nickel monosilicide (011) covered by aluminum nitride (10-10) was studied in r²SCAN+rVV10 (remark: an idealized interface; this method failed its lab check), where its frozen-ion A/C of the interface equals -0.4 m²/F and its EOT increase with ions held fixed equals -0.1 angstrom. tantalum(111) covered by rhombohedral alumina(0001) was studied in r²SCAN+rVV10 (remark: an idealized interface; this method failed its lab check), where its frozen-ion A/C of the interface equals -0.5 m²/F and its EOT increase with ions held fixed equals -0.2 angstrom.